DFT results

Task: estimate the r2SCAN meta-GGA result for TiMoCSi in Pmm2.
Answer: unit cell volume (8 atoms) 106.7 Å³

Q: What does r²SCAN+rVV10 give for Bi9Te13 in Cm?
A: The unit cell volume (Z = 2) is 1896 Å³.

Q: What does SCAN give for chromium(II) fluoride (CrF$_{2}$) in P2$_{1}$/c?
A: The unit cell volume is 77.64 Å³, the number of formula units Z is 2 and the volume per atom is 12.94 Å³.

Q: What does PET-OMat-S (machine-learned potential) give for K4CuCrS4 in I222?
A: The unit cell volume (Z = 2) is 528.1 Å³.

Q: What does PET-OMAD-S (machine-learned potential) give for Cd3 Se1 Te5 Zn3 in P2/m?
A: The cell volume is 289.2 Å³ and the number of atoms in the cell is 12.

Q: What does DFT (PBE) give for YSc2InN4 in C2/m?
A: The conventional cell volume (Z = 2) is 202.9 Å³ and the volume per atom is 12.68 Å³.

Q: What does MS2 give for Bi4 Ge1 Te7 in P-3m1?
A: The cell volume is 390.5 Å³ and the number of formula units Z is 1.

Task: estimate the HSE06 hybrid DFT result for Fe1 Mo3 in Pm-3n.
Answer: volume of the unit cell (Z = 2) 118.2 Å³

Q: What does PBE+D3(BJ) give for W3SnS4Se4 in Pmm2?
A: The volume of the conventional unit cell is 240.8 Å³ and the number of formula units Z is 1.

Q: What does SevenNet-l3i5 (machine-learned potential) give for Al4 Mo1 in Cm?
A: The conventional cell volume is 484.8 Å³ and the number of formula units Z is 6.

Q: What does DFT-LDA give for Cl1 P1 Zn2 in P3m1?
A: The unit cell volume is 83.75 Å³, the number of atoms in the cell is 4 and the volume per atom is 20.94 Å³.

Task: estimate the PET-OMAD-S (machine-learned potential) result for KYSe2 in R-3m.
Answer: cell volume (hexagonal axes) 337.0 Å³ and number of atoms in the cell 12

Q: What does MACE-MPA-0 (machine-learned potential) give for Ba1 O4 Pb2 Sr1 in Cmmm?
A: The conventional cell volume is 303.3 Å³, the number of formula units Z is 2 and the volume per atom is 18.96 Å³.

Task: estimate the HSE06 hybrid DFT result for K3 Lu3 S5 Se1 in P31m.
Answer: unit-cell volume (Z = 1) 309.9 Å³

Task: estimate the r2SCAN meta-GGA result for Ag1 O5 Se1 V1 in Pbcm.
Answer: unit cell volume (Z = 4) 436.8 Å³ and volume per atom 13.65 Å³

Task: estimate the r²SCAN+rVV10 result for Na2Sr4Zn5Si5 in R3m.
Answer: conventional cell volume (hexagonal axes) 1098 Å³, number of atoms in the cell 48 and volume per atom 22.87 Å³

Task: estimate the PET-OMAD-S (machine-learned potential) result for Co7 Ge6 Hf4 in Im-3m.
Answer: conventional cell volume (Z = 2) 464.6 Å³

Task: estimate the r²SCAN+rVV10 result for UNiBeTe in P21/m.
Answer: unit cell volume (8 atoms) 154.2 Å³

Task: estimate the r2SCAN meta-GGA result for Mn3 Ni1 Sb2 in P4/nmm.
Answer: cell volume (Z = 2) 214.6 Å³

Q: What does r2SCAN meta-GGA give for Ba2 Ir1 Rh3 Sb4 in P-4m2?
A: The cell volume V (10 atoms) is 231.8 Å³.

Task: estimate the PET-OMat-S (machine-learned potential) result for Si7Ge in P-43m.
Answer: unit cell volume (8 atoms) 166.1 Å³ and volume per atom 20.76 Å³

Q: What does PET-MAD-S 1.6 (machine-learned potential) give for Mo4IrRhCu2 in P4/mmm?
A: The volume of the conventional unit cell is 112.6 Å³ and the number of formula units Z is 1.

Task: estimate the DFT (PBEsol) result for In4AlN3As2 in Cm.
Answer: cell volume 367.2 Å³ and number of formula units Z 2

Q: What does MACE-MPA-0 (machine-learned potential) give for ordered Ga$_{0.25}$Al$_{0.75}$ in Cmmm?
A: The unit cell volume is 134.5 Å³ and the number of atoms in the cell is 8.